Simulation summary

tetragonal Y2Ru5GeB2 [P4/mbm] by DFT-r2SCAN → mean interband ε2 from 800 to 2500 nm 33
Ba2MgZn4Ge3 [P-4m2] by DFT-r2SCAN → mean interband ε2 from 800 to 2500 nm 19
tetragonal LaPdAgSn2 [I-4m2] by DFT-r2SCAN → mean interband ε2 from 800 to 2500 nm 18
orthorhombic CaGa2Al [Cmcm] by DFT-r2SCAN → mean interband ε2 from 800 to 2500 nm 40
HfMnRu2 [P4/mmm] by DFT-r2SCAN → mean interband ε2 from 800 to 2500 nm 32
orthorhombic TbPt2Si [Pnma] by DFT-r2SCAN → mean interband ε2 from 800 to 2500 nm 26
tetragonal ScCuAs2 [P4/nmm] by DFT-r2SCAN → mean interband ε2 from 800 to 2500 nm 21
Pd3Al [I4/mcm] by DFT-r2SCAN → mean interband ε2 from 800 to 2500 nm 34
orthorhombic ZrTa2Si [Cmcm] by DFT-r2SCAN → mean interband ε2 from 800 to 2500 nm 38
orthorhombic Zr3GeO [Cmcm] by DFT-r2SCAN → mean interband ε2 from 800 to 2500 nm 35
MgCuAu6 [P4/mmm] by DFT-r2SCAN → mean interband ε2 from 800 to 2500 nm 22
hexagonal SrCu2Au3 [P6/mmm] by DFT-r2SCAN → mean interband ε2 from 800 to 2500 nm 23
MoPd5Cu4 [P4/mmm] by DFT-r2SCAN → mean interband ε2 from 800 to 2500 nm 50
hexagonal Zr3Fe3CuGe2 [P-62m] by DFT-r2SCAN → mean interband ε2 from 800 to 2500 nm 35
Sc2HfAlN [P4/mmm] by DFT-r2SCAN → mean interband ε2 from 800 to 2500 nm 6.3
tetragonal Zr5Fe4Rh [P4/mmm] by DFT-r2SCAN → mean interband ε2 from 800 to 2500 nm 32
orthorhombic Ba3Zn3Si2 [Cmcm] by DFT-r2SCAN → mean interband ε2 from 800 to 2500 nm 19
trigonal Cr3NiSb4 [P-3m1] by DFT-r2SCAN → mean interband ε2 from 800 to 2500 nm 30
monoclinic ScZrPd3 [C2/m] by DFT-r2SCAN → mean interband ε2 from 800 to 2500 nm 32
hexagonal La3Mg2Pt3 [P63/mcm] by DFT-r2SCAN → mean interband ε2 from 800 to 2500 nm 45
orthorhombic Nb3Ru3Ir2 [Pmmm] by DFT-r2SCAN → mean interband ε2 from 800 to 2500 nm 53
Hf3Ni2AuZn3 [P-62m] by DFT-r2SCAN → mean interband ε2 from 800 to 2500 nm 28
Ti3Nb2Ga2 [R-3m] by DFT-r2SCAN → mean interband ε2 from 800 to 2500 nm 39
tetragonal TiPd9Sn2 [P4/mmm] by DFT-r2SCAN → mean interband ε2 from 800 to 2500 nm 48